Simulation summary

formula	space group	functional	conventional cell volume [Å³]	number of atoms in the cell
Cr2Np2C3	No. 12	r2SCAN	177.7	14